DFT results

Within r²SCAN+rVV10, CdMg2Se3 [Cc] (at 300 K) is found to have a cutoff frequency for 50% of the phonon heat transport in 100 nm grains of 41 cm⁻¹ and a cutoff frequency for 90% of the phonon heat transport in 100 nm grains of 114 cm⁻¹.
Within r²SCAN + SOC, holes in Mo2TeSe2S [P3m1] (remark: The undoped crystal's own electrons and holes change the coefficient by 10 μV/K or more up to 10²⁰ per cm³ at 300 K, up to 10²⁰ at 600 K and up to 10²¹ at 900 K, and the second set's often at heavier doping and lower temperature too. Those values hang on the overlap, and on giving electrons and holes the same relaxation time. r2SCAN can close a real gap. HSE06 gives these bands no gap) is found to have a thermoelectric power at 900 K and a carrier density of 1e+18 cm⁻³ of 3 μV/K, a thermoelectric power at 900 K and a carrier density of 1e+19 cm⁻³ of 5 μV/K, a thermoelectric power at 900 K and a carrier density of 1e+20 cm⁻³ of 24 μV/K and a thermoelectric power at 900 K and a carrier density of 1e+21 cm⁻³ of 60 μV/K.